[PET-MAD, harmonic, at constant volume, on a structure that the potential relaxed and DFT didn't] hexagonal Sr2Cu2Br (P-6m2): harmonic heat capacity at 298 K by a learned potential = 121.5 J/(mol K)
[PET-OMat, harmonic, at constant volume, on a structure that the potential relaxed and DFT didn't] rhombohedral SrCoGe2O6 (R3): harmonic heat capacity at 298 K by a learned potential = 193 J/(mol K)
[a learned potential, harmonic, at constant volume, on a structure that the potential relaxed and DFT didn't] orthorhombic Ba4MnO5 (Pmmn): harmonic heat capacity at 298 K by a learned potential = 227 J/(mol K)
[a learned potential, harmonic, at constant volume, on a structure that the potential relaxed and DFT didn't] SnRuSe (Pmn21), element: Sn: harmonic heat capacity at 298 K by a learned potential = 69.6 J/(mol K)